Computed values

compound & space group & case & method & remark & mask ΔBF between two pitches [nm] & film thickness required to reach an optical density of 3 at 193 nm [nm] & photomask dense-line image contrast [%] & Re(ñ) of the film at 193 nm & Im(ñ) of the film at 193 nm \\
\hline
Hg$_{2}$Be$_{3}$Se$_{3}$ & Pmm2 & gap: HSE06 & an index that was given by hand & with an index that was given by hand & 9.5 & 58 & 99.6 & 5.30 & 1.58 \\
Os4GaGe3 & R3 & gap: HSE06 & an index that was given by hand & with an index that was given by hand & 5.8 & 40 & 94.3 & 2.20 & 2.60 \\